YAlSe3 (Cm)
functional: r2SCAN+rVV10
energy above hull (E_hull): 34 meV per atom
cohesive energy: 4.80 eV per atom
ρ: 4.48 g/cm^3

Ni-Ag-Al compound Ni2AgAl4 (R3m)
functional: BEEF-vdW
cell volume per atom: 15 A^3/atom

amorphous Si0.64Al0.27Ti0.09O1.86
functional: r2SCAN+rVV10
remark: a learned potential made the glass
Cahill-Pohl minimum thermal conductivity at room temperature: 1.0 W m-1 K-1
high-temperature minimum thermal conductivity (Cahill model): 1.2 W m-1 K-1
longitudinal elastic wave speed: 5.74 km s⁻¹
vT: 3.34 km s⁻¹

CeMn2GaO6 (cerium manganese gallium oxide) (R3)
functional: r2SCAN+U shifted to the HSE06 gap
theoretical offset of the absorption onset above the band gap: 0.01 eV
optical absorption edge at 10 μm⁻¹ (direct transitions only): 0.99 eV
linear absorption coefficient (direct transitions, 589 nm): 19 per μm
photovoltaic efficiency limit of a 0.5 μm film from direct optical transitions: 31.1 %